DFT results

r2SCAN+rVV10 gives Tl2UGeSe4 (P2/m) a splitting between the top valence band and the next same-spin band of 0.30 eV.